DFT results

Q: What does DFT-r2SCAN give for hexagonal Lu₂CTe [P6₃/mmc]?
A: The ħω_p (intraband, unscreened) is 2.08 eV, the lowest bare plasma energy over all polarisations is 1.40 eV, the lowest bulk plasmon energy is 0.66 eV, the photon-energy span of the clear window above the plasmon is 0.00 eV, the solar absorptance α_s (opaque) is 65 % and the visible light transmittance of a 10 nm film is 39 %.

Q: What does DFT-r2SCAN give for orthorhombic ScMg₂Pt₂ [Pmmn]?
A: The ħω_p (intraband, unscreened) is 4.55 eV, the lowest bare plasma energy over all polarisations is 3.75 eV, the lowest bulk plasmon energy is 8.75 eV, the plasmonic quality factor −ε_1/ε_2 at 633 nm is 0.73, the solar absorptance α_s (opaque) is 35 % and the visible light transmittance of a 10 nm film is 40 %.

Q: What does DFT-r2SCAN give for orthorhombic Ca₆Ni₂Cu [Immm]?
A: The ħω_p (intraband, unscreened) is 2.50 eV, the lowest bulk plasmon energy is 9.76 eV, the plasmonic quality factor −ε_1/ε_2 at 633 nm is 0.71, the solar absorptance α_s (opaque) is 36 %, the visible light transmittance of a 10 nm film is 42 % and the hyperbolic bandwidth is 0.00 eV.

Q: What does DFT-r2SCAN give for monoclinic Zn [C2/m]?
A: The ħω_p (intraband, unscreened) is 8.74 eV, the lowest bare plasma energy over all polarisations is 8.12 eV, the lowest bulk plasmon energy is 12.32 eV, the plasmonic quality factor −ε_1/ε_2 at 633 nm is 0.23, the solar absorptance α_s (opaque) is 23 % and the visible light transmittance of a 10 nm film is 6 %.
Experimentally, Zn (P63/mmc) has a plasma energy of 10 eV.

Q: What does DFT-r2SCAN give for Sc8As3NS3 [R-3m]?
A: The ħω_p (intraband, unscreened) is 2.72 eV, the lowest bare plasma energy over all polarisations is 2.60 eV, the lowest bulk plasmon energy is 17.89 eV, the solar absorptance α_s (opaque) is 57 %, the visible light transmittance of a 10 nm film is 49 % and the hyperbolic bandwidth is 0.00 eV.

Q: What does DFT-r2SCAN give for orthorhombic Ag₃Cd₄ [Immm]?
A: The ħω_p (intraband, unscreened) is 8.85 eV, the lowest bare plasma energy over all polarisations is 8.63 eV, the lowest bulk plasmon energy is 7.64 eV, the plasmonic quality factor −ε_1/ε_2 at 633 nm is 1.1, the solar absorptance α_s (opaque) is 19 % and the visible light transmittance of a 10 nm film is 24 %.

Task: estimate the DFT-r2SCAN result for tetragonal Sr₂Rh₄Sn₃Sb [P4̄m2].
Answer: ħω_p (intraband, unscreened) 3.52 eV, lowest bare plasma energy over all polarisations 2.19 eV, lowest bulk plasmon energy 12.91 eV, plasmonic quality factor −ε_1/ε_2 at 633 nm 0.58, solar absorptance α_s (opaque) 39 % and visible light transmittance of a 10 nm film 40 %

Task: estimate the DFT-r2SCAN result for hexagonal DyHg₂ [P6/mmm].
Answer: ħω_p (intraband, unscreened) 5.50 eV, lowest bare plasma energy over all polarisations 4.69 eV, lowest bulk plasmon energy 10.76 eV, plasmonic quality factor −ε_1/ε_2 at 633 nm 0.18, solar absorptance α_s (opaque) 41 % and visible light transmittance of a 10 nm film 29 %

Task: estimate the DFT-r2SCAN result for monoclinic PdSe₂ [C2/m].
Answer: ħω_p (intraband, unscreened) 3.11 eV, lowest bare plasma energy over all polarisations 2.46 eV, lowest bulk plasmon energy 19.08 eV, plasmonic quality factor −ε_1/ε_2 at 633 nm 0.10, solar absorptance α_s (opaque) 43 % and visible light transmittance of a 10 nm film 26 %

Task: estimate the DFT-r2SCAN result for orthorhombic Rh₅Zn₃ [Cmmm].
Answer: ħω_p (intraband, unscreened) 3.59 eV, lowest bare plasma energy over all polarisations 3.36 eV, lowest bulk plasmon energy 19.13 eV, plasmonic quality factor −ε_1/ε_2 at 633 nm 0.55, solar absorptance α_s (opaque) 31 % and visible light transmittance of a 10 nm film 20 %

Task: estimate the DFT-r2SCAN result for tetragonal CaSn₂Ge [P4/mmm].
Answer: ħω_p (intraband, unscreened) 5.79 eV, lowest bare plasma energy over all polarisations 5.68 eV, lowest bulk plasmon energy 13.91 eV, plasmonic quality factor −ε_1/ε_2 at 633 nm 1.3, solar absorptance α_s (opaque) 18 % and visible light transmittance of a 10 nm film 16 %

Q: What does DFT-r2SCAN give for tetragonal BaLaIn₂ [P4/mmm]?
A: The ħω_p (intraband, unscreened) is 3.79 eV, the lowest bare plasma energy over all polarisations is 3.13 eV, the lowest bulk plasmon energy is 9.57 eV, the plasmonic quality factor −ε_1/ε_2 at 633 nm is 0.42, the solar absorptance α_s (opaque) is 41 % and the visible light transmittance of a 10 nm film is 28 %.

Task: estimate the DFT-r2SCAN result for monoclinic Sc₂Pt₃Cu₄ [C2/m].
Answer: ħω_p (intraband, unscreened) 4.01 eV, lowest bare plasma energy over all polarisations 3.37 eV, lowest bulk plasmon energy 11.53 eV, solar absorptance α_s (opaque) 44 %, visible light transmittance of a 10 nm film 25 % and hyperbolic bandwidth 0.00 eV

Q: What does DFT-r2SCAN give for tetragonal YPt₂Cu [P4/mmm]?
A: The ħω_p (intraband, unscreened) is 3.87 eV, the lowest bare plasma energy over all polarisations is 3.73 eV, the lowest bulk plasmon energy is 13.93 eV, the interband absorption edge is 0.32 eV, the plasmonic quality factor −ε_1/ε_2 at 633 nm is 0.06 and the solar absorptance α_s (opaque) is 42 %.

Task: estimate the DFT-r2SCAN result for orthorhombic VCo₂B₄ [Immm].
Answer: ħω_p (intraband, unscreened) 4.27 eV, lowest bare plasma energy over all polarisations 3.42 eV, solar absorptance α_s (opaque) 45 %, visible light transmittance of a 10 nm film 21 %, hyperbolic bandwidth 0.00 eV and avg. Im ε_inter for λ from 800 to 2500 nm 26

Task: estimate the DFT-r2SCAN result for Ba2Pt6BSb [R-3m].
Answer: ħω_p (intraband, unscreened) 2.17 eV, lowest bare plasma energy over all polarisations 1.86 eV, lowest bulk plasmon energy 12.01 eV, plasmonic quality factor −ε_1/ε_2 at 633 nm 0.11, solar absorptance α_s (opaque) 42 % and visible light transmittance of a 10 nm film 28 %

Q: What does DFT-r2SCAN give for hexagonal Sc₂MnCo₃ [P6₃/mmc]?
A: The ħω_p (intraband, unscreened) is 3.10 eV, the lowest bulk plasmon energy is 14.41 eV, the plasmonic quality factor −ε_1/ε_2 at 633 nm is 0.12, the solar absorptance α_s (opaque) is 39 %, the visible light transmittance of a 10 nm film is 20 % and the hyperbolic bandwidth is 0.00 eV.

Q: What does DFT-r2SCAN give for orthorhombic ScPtSi [Pnma]?
A: The ħω_p (intraband, unscreened) is 3.89 eV, the lowest bare plasma energy over all polarisations is 3.12 eV, the lowest bulk plasmon energy is 17.83 eV, the solar absorptance α_s (opaque) is 48 %, the visible light transmittance of a 10 nm film is 34 % and the hyperbolic bandwidth is 0.00 eV.

Task: estimate the DFT-r2SCAN result for orthorhombic Ag₇Au₃In₂ [Cmmm].
Answer: ħω_p (intraband, unscreened) 6.85 eV, lowest bare plasma energy over all polarisations 6.78 eV, plasmonic quality factor −ε_1/ε_2 at 633 nm 2.5, solar absorptance α_s (opaque) 15 %, visible light transmittance of a 10 nm film 39 % and hyperbolic bandwidth 0.00 eV

Task: estimate the DFT-r2SCAN result for rhombohedral NiAu₂Sn₄ [R3̄m].
Answer: ħω_p (intraband, unscreened) 5.90 eV, lowest bare plasma energy over all polarisations 5.25 eV, lowest bulk plasmon energy 13.88 eV, plasmonic quality factor −ε_1/ε_2 at 633 nm 0.28, solar absorptance α_s (opaque) 28 % and visible light transmittance of a 10 nm film 15 %

Task: estimate the DFT-r2SCAN result for orthorhombic BaIrAl₂ [Cmcm].
Answer: ħω_p (intraband, unscreened) 3.67 eV, lowest bare plasma energy over all polarisations 1.98 eV, lowest bulk plasmon energy 11.08 eV, plasmonic quality factor −ε_1/ε_2 at 633 nm 0.46, solar absorptance α_s (opaque) 43 % and visible light transmittance of a 10 nm film 46 %

Task: estimate the r2SCAN+rVV10 result for tetragonal ReOBr₄ [I4/m].
Answer: ħω_p (intraband, unscreened) 0.71 eV, solar absorptance α_s (opaque) 61 %, hyperbolic bandwidth 1.07 eV and avg. Im ε_inter for λ from 800 to 2500 nm 8.8

Q: What does DFT-r2SCAN give for monoclinic Pd₃AuAl₂ [P2₁/m]?
A: The ħω_p (intraband, unscreened) is 4.45 eV, the lowest bare plasma energy over all polarisations is 3.71 eV, the lowest bulk plasmon energy is 15.33 eV, the plasmonic quality factor −ε_1/ε_2 at 633 nm is 0.74, the solar absorptance α_s (opaque) is 35 % and the visible light transmittance of a 10 nm film is 33 %.

Q: What does DFT-r2SCAN give for Hf3Ir7Si4 [C2/m]?
A: The ħω_p (intraband, unscreened) is 2.88 eV, the lowest bare plasma energy over all polarisations is 2.44 eV, the lowest bulk plasmon energy is 23.56 eV, the solar absorptance α_s (opaque) is 49 %, the visible light transmittance of a 10 nm film is 23 % and the hyperbolic bandwidth is 0.00 eV.

Task: estimate the r2SCAN+rVV10 result for tetragonal La₄Cu₃Bi₈ [P4̄m2].
Answer: ħω_p (intraband, unscreened) 4.24 eV, lowest bare plasma energy over all polarisations 1.32 eV, lowest bulk plasmon energy 12.83 eV, solar absorptance α_s (opaque) 45 %, visible light transmittance of a 10 nm film 28 % and hyperbolic bandwidth 0.00 eV

Q: What does DFT-r2SCAN give for tetragonal HfSb₂ [P4/nmm]?
A: The ħω_p (intraband, unscreened) is 4.33 eV, the lowest bare plasma energy over all polarisations is 2.22 eV, the lowest bulk plasmon energy is 16.82 eV, the solar absorptance α_s (opaque) is 46 %, the visible light transmittance of a 10 nm film is 17 % and the hyperbolic bandwidth is 0.07 eV.

Task: estimate the DFT-r2SCAN result for rhombohedral Ba₃Rh₇Si₂ [R3̄m].
Answer: ħω_p (intraband, unscreened) 2.67 eV, lowest bulk plasmon energy 11.49 eV, plasmonic quality factor −ε_1/ε_2 at 633 nm 0.20, solar absorptance α_s (opaque) 41 %, visible light transmittance of a 10 nm film 30 % and hyperbolic bandwidth 0.00 eV

Q: What does DFT-r2SCAN give for fcc NpH₂?
A: The ħω_p (intraband, unscreened) is 2.50 eV, the lowest bulk plasmon energy is 14.49 eV, the interband absorption edge is 0.42 eV, the solar absorptance α_s (opaque) is 61 %, the visible light transmittance of a 10 nm film is 43 % and the avg. Im ε_inter for λ from 800 to 2500 nm is 14.

Task: estimate the DFT-r2SCAN result for tetragonal EuInN [P4/nmm].
Answer: ħω_p (intraband, unscreened) 4.32 eV, lowest bare plasma energy over all polarisations 2.01 eV, lowest bulk plasmon energy 12.74 eV, plasmonic quality factor −ε_1/ε_2 at 633 nm 0.48 and solar absorptance α_s (opaque) 43 %

Task: estimate the DFT-r2SCAN result for tetragonal Pd₅InSi [P4/mmm].
Answer: ħω_p (intraband, unscreened) 5.27 eV, lowest bare plasma energy over all polarisations 5.20 eV, plasmonic quality factor −ε_1/ε_2 at 633 nm 0.27, solar absorptance α_s (opaque) 37 %, visible light transmittance of a 10 nm film 21 % and hyperbolic bandwidth 0.00 eV

Q: What does DFT-r2SCAN give for Zr2Pd3Ga4 [Cmce]?
A: The ħω_p (intraband, unscreened) is 3.08 eV, the lowest bare plasma energy over all polarisations is 2.78 eV, the lowest bulk plasmon energy is 14.68 eV, the plasmonic quality factor −ε_1/ε_2 at 633 nm is 0.22, the solar absorptance α_s (opaque) is 41 % and the visible light transmittance of a 10 nm film is 32 %.

Q: What does DFT-r2SCAN give for monoclinic Ag₂Au₂Ge [C2/m]?
A: The ħω_p (intraband, unscreened) is 5.16 eV, the lowest bare plasma energy over all polarisations is 5.06 eV, the plasmonic quality factor −ε_1/ε_2 at 633 nm is 0.62, the solar absorptance α_s (opaque) is 30 %, the visible light transmittance of a 10 nm film is 21 % and the hyperbolic bandwidth is 0.00 eV.